RuMo2Se4 [P-1] by r²SCAN with HSE06 band edges => p-type Fermi-level pinning energy relative to the valence band maximum -0.55 eV, n-type doping limit below the CBM -0.27 eV
SnSr6O8 [Fm-3m, no. 225] by r²SCAN with HSE06 band edges => p-type Fermi-level pinning energy relative to the valence band maximum 1.52 eV, n-type doping limit below the CBM 0.02 eV
AgZnInTe3 [Cm] by r²SCAN+rVV10 with HSE06 band edges => p-type Fermi-level pinning energy relative to the valence band maximum -0.03 eV, n-type doping limit below the CBM 0.32 eV
SnCdAsP [I212121, no. 24] by r²SCAN+rVV10 with HSE06 band edges => p-type Fermi-level pinning energy relative to the valence band maximum 0.03 eV, n-type doping limit below the CBM -0.52 eV